| crystal | symmetry | system | method | result |
|---|---|---|---|---|
| cubic cesium hexachlorogermanate | Fm-3m | electron carriers | HSE06 + spin-orbit coupling | maximum S²σ/τ at 300 K 3.1 ×10¹⁰ W/(m K² s); maximum S²σ/τ at 600 K 8.2 ×10¹⁰ W/(m K² s); maximum S²σ/τ at 900 K 14 ×10¹⁰ W/(m K² s) |
| orthorhombic La2Zn3 | Fdd2 | - | r²SCAN | Vzz(La) 9.52 ×10²¹ V/m²; (Vxx − Vyy)/Vzz at the La site 0.49; size of the La NMR quadrupolar coupling CQ 47.4 MHz; highest zero-field quadrupole resonance frequency of the La nuclei 9.92 MHz |